Simulation summary

monoclinic gallium suboxide (Ga2O) (space group P2_1/c)
functional: r2SCAN
total magnetic moment per atom: 0.00 μB/atom

trigonal Be3Mn3Se4Te2 (space group P3m1)
functional: PBEsol
remark: not the ground state
total magnetic moment per atom: 1.08 μB/atom

cubic Y3ScO (space group Pm-3m)
functional: r²SCAN+rVV10
total magnetic moment per atom: 0.00 μB/atom

hexagonal ScHf5 (space group P-62m)
functional: r2SCAN
total magnetic moment per atom: 0.00 μB/atom

rhombohedral K4LiPa3S8 (space group R-3m)
functional: r²SCAN+rVV10
total magnetic moment per atom: 0.25 μB/atom

monoclinic Li4CrFe3O8 (space group P2/m), biaxial ε_∥ = -1.6%, (001) plane
functional: r2SCAN
total magnetic moment per atom: 1.12 μB/atom

monoclinic Zn2NiTeO6 (space group C2/c)
functional: r²SCAN+U
total magnetic moment per atom: 0.20 μB/atom

orthorhombic V5AlC2 (space group Immm)
functional: r2SCAN
total magnetic moment per atom: 0.00 μB/atom

tetragonal Mo3Be4B4 (space group I4/mmm)
functional: r2SCAN
total magnetic moment per atom: 0.00 μB/atom

orthorhombic CaFe2O3 (space group Pmmn)
functional: r²SCAN+U
total magnetic moment per atom: 0.00 μB/atom

SrGa2BiAs (space group P2/m)
functional: r²SCAN+rVV10
total magnetic moment per atom: 0.00 μB/atom

trigonal Nb2Co8NiGa (space group P3m1)
functional: TM
total magnetic moment per atom: 0.59 μB/atom

tetragonal Fe2CoRh (space group P4/mmm)
functional: r2SCAN
total magnetic moment per atom: 2.31 μB/atom

tetragonal Zr15Ag2Hg2Sn (space group P4_2/m)
functional: r²SCAN+rVV10
total magnetic moment per atom: 0.00 μB/atom

orthorhombic MnFeSiO4 (space group Pnma)
functional: r²SCAN+U+rVV10
total magnetic moment per atom: 0.00 μB/atom

K5V3Br12 (space group P-62m)
functional: r²SCAN+U+rVV10
total magnetic moment per atom: 0.40 μB/atom